At the DFT (r2SCAN) level, TaMnGe [P-62m, No. 189] shows a shear modulus μ of 93.7 GPa, a Young's modulus (Y) of 235 GPa, a Poisson's coefficient ν of 0.26, a density of 11.4 g/cc, a K of 160 GPa and a universal elastic anisotropy index of 0.69.
According to DFT (r2SCAN), Ti3Mo3B4 [Amm2, No. 38] has a shear modulus μ of 193 GPa and a Young's modulus (Y) of 462 GPa.